First-principles data

r2SCAN+U run on Ni3 O8 Ra3 (P-3m1) finished: unit-cell volume = 216.4 Å³, number of formula units Z = 1, volume per atom = 15.46 Å³
PET-OMat-S (machine-learned potential) run on Ag2 Au2 Sn1 (Cm) finished: unit cell volume = 191.1 Å³, number of formula units Z = 2
HSE06 run on Li6C3Br2 (I4/mmm) finished: cell volume = 335.5 Å³, number of formula units Z = 2
AM05 run on Mg2 O5 Zn3 (C2) finished: conventional cell volume = 238.1 Å³, number of formula units Z = 2
r2SCAN+rVV10 run on PbSiF6 (R-3m) finished: volume of the conventional unit cell (hexagonal axes) = 283.9 Å³, number of atoms in the cell = 24
r2SCAN run on LaCeMn2Sb2O2 (P4mm) finished: conventional cell volume = 171.0 Å³, number of formula units Z = 1, volume per atom = 21.37 Å³
PBEsol run on N1 Zr1 (P63/mmc) finished: volume of the conventional unit cell = 47.21 Å³, number of formula units Z = 2, volume per atom = 11.80 Å³
r2SCAN run on C1 N1 Re5 (P-6m2) finished: cell volume = 167.0 Å³, number of formula units Z = 2, volume per atom = 11.93 Å³
PBEsol+SOC run on Hf1 Mg1 Se3 (R-3) finished: conventional cell volume (hexagonal axes, 30 atoms) = 701.8 Å³
optB88-vdW run on Cl1 P1 Se1 (P21/m) finished: cell volume (6 atoms) = 139.4 Å³
PBEsol run on HfTi2Nb3CN5 (Cm) finished: cell volume V = 249.7 Å³, number of atoms in the cell = 24
PBEsol run on ordered Cs1.5K0.5AgAs (Pm) finished: unit-cell volume (8 atoms) = 270.0 Å³